- monoclinic YCuSTe in #14: SevenNet-0+D3(BJ) (machine-learned potential) cell volume 333.9 Å³, number of formula units Z 4, volume per atom 20.87 Å³
- cubic barium metastannate in #221: GGA-PBEsol cell volume (5 atoms) 70.39 Å³, volume per atom 14.08 Å³
- hexagonal FrScTe2 in #194: PET-MAD-S 1.6 (machine-learned potential) cell volume 294.3 Å³, number of atoms in the cell 8
- NiAs-type CrTe in P63/mmc: CHGNet 0.3.0 (machine-learned potential) cell volume (4 atoms) 92.82 Å³
- Au in Fm-3m: GGA-PBEsol cell volume (4 atoms) 69.09 Å³
- α-elemental tin: LAK cell volume (8 atoms) 304.3 Å³, volume per atom 38.04 Å³
- PdPt2NiGe2 in P3m1: MACE-MPA-0 (machine-learned potential) cell volume 91.58 Å³, number of atoms in the cell 6
- fcc nickel: LDA cell volume (4 atoms) 39.96 Å³, volume per atom 9.991 Å³
- monoclinic Lu2Zr3O9 in #5: r²SCAN cell volume (Z = 2) 343.3 Å³, volume per atom 12.26 Å³
- orthorhombic Cu6AuO8 in #71: r²SCAN cell volume 345.6 Å³, number of atoms in the cell 30
- Hf4S7Se in R3m: GGA-PBE (remark: doubtful) cell volume (hexagonal axes) 856.5 Å³, number of formula units Z 3
- cubic Sr4Se3S in #221: r²SCAN+rVV10 cell volume (8 atoms) 237.0 Å³
- RhV3O9 in C2/c: r²SCAN cell volume (52 atoms) 784.2 Å³
- rhombohedral V9Nb4 in #166: r²SCAN cell volume (hexagonal axes) 585.0 Å³, number of atoms in the cell 39, volume per atom 15.00 Å³
- trigonal HgZn3S4 in #156: HSE cell volume 170.9 Å³, number of formula units Z 1
- orthorhombic B3Al2P3As2 in #44: GGA-PBEsol cell volume 312.6 Å³, number of formula units Z 2, volume per atom 15.63 Å³